Computed values

We ran r2SCAN meta-GGA on U2N2S in P-3m1 and found that its minimum U–N interatomic distance is 2.27 Å and its minimum U–S interatomic distance is 2.93 Å.
When As in No. 164 is calculated with r²SCAN+rVV10, the nearest-neighbour spacing d(As–As) is 2.48 Å.